Calculated properties

We ran SCAN on KTiCl₃ (No. 194) and found that its theoretical E_gap is 0.0 eV. When Li4YNp3S8 (R-3m) is calculated with HSE, the theoretical E_gap is 1.0 eV. When PmTb2In3Te6 (C2/m) is calculated with HSE (remark: 4f levels left out), the theoretical E_gap is 0.1 eV. We ran r²SCAN+rVV10 on LaCo₂SiAs (No. 107) and found that its theoretical E_gap is 0.0 eV. We ran HISS on m-zirconium(IV) oxide and found that its theoretical E_gap is 6.1 eV. Experiment gives it a band gap of 5.83 eV (monoclinic, direct). We ran r²SCANh on Ac₂NOCl (No. 119) and found that its theoretical E_gap is 1.9 eV. We ran optB86b-vdW on α-tungstia (No. 129) (shear strain of +0.75% between the [001] and [100] directions) and found that its theoretical E_gap is 0.6 eV. In experiments on unstrained WO3 (P21/c), the band gap is 2.7 eV. We ran r²SCAN+rVV10 on KAcTe₂ (No. 194) and found that its theoretical E_gap is 2.1 eV. We ran HSE on CdS (P42/mnm) (-2.4% uniaxial strain along [110]) and found that its theoretical E_gap is 2.0 eV. In experiments on unstrained CdS (hexagonal, P63mc), the band gap is 2.53 eV. When NaZn₅S₅I (No. 29) is calculated with r²SCANh, the theoretical E_gap is 3.5 eV. We ran HSE03 on YTiPt₆ (No. 123) and found that its theoretical E_gap is 0.0 eV. When TiWMn (No. 107) is calculated with SCAN+rVV10, the theoretical E_gap is 0.0 eV. We ran HSE on KReBr₆ (No. 15) and found that its theoretical E_gap is 0.4 eV. When CsFeNpS₃ (No. 63) is calculated with r²SCAN+rVV10, the theoretical E_gap is 0.0 eV. When La₃AlO₆ (No. 36) is calculated with HSE, the theoretical E_gap is 5.8 eV. When epsilon-plutonium (No. 229) is calculated with HSE (remark: not the ground state), the theoretical E_gap is 0.0 eV. In experiments on it, the band gap is 0 eV (ε, bcc, metallic, no gap). When Ba₃(BO₃)(PO₄) (No. 186) is calculated with GW (G0W0@r²SCAN), the theoretical E_gap is 5.8 eV. We ran HSE on cubic perovskite barium metastannate and found that its theoretical E_gap is 2.6 eV. As measured, it has a band gap of 3.1 eV (perovskite). We ran HSE on TlZrTaO6 (P42nm) and found that its theoretical E_gap is 3.3 eV. We ran r²SCAN+rVV10 on SrSiAs₂ (No. 122) and found that its theoretical E_gap is 1.1 eV. We ran r²SCAN on TaV4Mo5 (P4/mmm) and found that its theoretical E_gap is 0.0 eV. We ran HSE on LiNiAcF₆ (No. 149) and found that its theoretical E_gap is 6.5 eV. We ran r²SCANh on HfGeO4 (Cmmm) (-1.2% biaxial strain in the (100) plane) and found that its theoretical E_gap is 3.3 eV. When NaCaAlH₆ (No. 216) is calculated with HSE, the theoretical E_gap is 3.2 eV.